First-principles data

| formula | symmetry | case | theory | remark | result |
|---|---|---|---|---|---|
| Ba3Ca2SnS6 | C2 | on the lattice of Ba3Pb2SnS6 | r²SCAN | - | average distance from each atom to its closest neighbor 2.927 Å; ⟨dNN⟩ (Ca site, 6-fold coordination) 3.004 Å |
| Rb3P6N11 | #213 | - | r²SCAN | - | Rb 4p orbital occupancy per atom 6.0; normalized first moment of the occupied Rb 4p projected density of states about the VBM -9.89 eV; P 3p orbital occupancy per atom 1.5; normalized first moment of the occupied P 3p projected density of states about the VBM -6.80 eV; N 2p orbital occupancy per atom 4.4; normalized first moment of the occupied N 2p projected density of states about the VBM -3.43 eV |
| TaPd | #129 | - | r²SCAN | - | density of electronic states at εF 0.48 per eV per atom |
| FrGdZnS3 | #63 | - | r²SCAN+rVV10 | - | energy above the convex hull 0.0 meV per atom; theoretical density 5.39 g/cm3; ΔHf (incl. SOC) -1.740 eV per atom |
| Na3AgCu4O8 | Pmm2 | - | r²SCAN+U | - | volume 12.9 Å^3/atom |
| La2Pd2In | #71 | - | r²SCAN | - | La 5d orbital occupancy per atom 2.1; centre of gravity of the occupied La 5d states with respect to the Fermi energy -2.10 eV; La 4f orbital occupancy per atom 0.2; centre of gravity of the occupied La 4f states with respect to the Fermi energy -1.83 eV; Pd 4d orbital occupancy per atom 9.2; centre of gravity of the occupied Pd 4d states with respect to the Fermi energy -3.21 eV |
| amorphous Si45Zn29Ti16Al10 oxide | - | - | r²SCAN+rVV10 | a learned potential made the glass | density (d) 3.298 g/cm3; modulus of elasticity 81.914 GPa; average cation coordination number 4.276; avg. bond length 1.797 Å; per-atom formation energy -2.734 eV per atom |
| Ag | Fm-3m | - | r²SCAN | - | vibrational free energy at 50 K 19 meV per atom; vibrational free energy at 100 K 12 meV per atom; vibrational free energy at 200 K -15 meV per atom; vibrational free energy at 298 K -55 meV per atom; vibrational free energy at 600 K -220 meV per atom; vibrational free energy at 1000 K -500 meV per atom |
| YPd3Au2 | #65 | - | r²SCAN | metallic, and in good metals electrons carry most of the heat | B/G ratio 2.85; longitudinal speed of sound 4.05 km/s; transverse elastic wave velocity vt 1.98 km/s; average sound speed v_avg 2.22 km/s; Debye temp. 256 K; minimum phonon thermal conductivity 0.67 W/(m·K) |
| Li5V7O12 | #1 | - | r²SCAN+U | - | energy above the convex hull 5 meV per atom; theoretical density 4.52 g/cm3 |
| Lu2Bi3 | P4/nmm | - | r²SCAN+rVV10 | - | formation enthalpy -0.64 eV per atom |
| tungsten monoboride/β-Ga2O3 (001) | - | - | r²SCAN | - | interfacial energy γ 2.24 J/m^2 |
| Rb2Mg5As4 | #63 | substitutional germanium impurity at the arsenic site, Wyckoff site 8f, x = 0, y = 0.27, z = 0.1 | r²SCAN+rVV10 with HSE06 band edges | - | zero-phonon line for electron capture in charge state 0 1.27 eV; structural relaxation energy after a defect of charge 0 captures an electron 0.26 eV; avg. phonon energy (e⁻ capture at q = 0) 32 meV; lower bound on the Huang–Rhys factor S for electron capture in charge state 0 8.1; classical activation energy for non-radiative electron capture by a centre of charge 0 0.98 eV; vertical emission energy for radiative electron capture by the 0 state 1.01 eV |
| Si26.1Al8.7O65.2 glass | - | - | r²SCAN+rVV10 | a learned potential made the glass; this method failed its lab check; its conductivities tend to be low | κAF at 300 K 0.918 W/(m·K); thermal diffusivity at 300 K 0.533 mm²/s |
| C8H24F6N2Tc | #148 | - | r²SCAN+rVV10 | - | mean Bader atomic volume of nitrogen 7.3 Å³; mean Bader atomic volume of hydrogen 5.5 Å³; mean Bader atomic volume of technetium 10.4 Å³; mean Bader atomic volume of carbon 9.5 Å³; mean Bader atomic volume of fluorine 15.2 Å³ |
| Ba2InO3Br | #129 | - | r²SCAN | - | frequency of the strongest IR mode 247 cm^-1; band strength A of the most intense IR absorption 1155 km/mol; total IR intensity 3822 km/mol; highest polar LO phonon frequency 619 cm^-1 |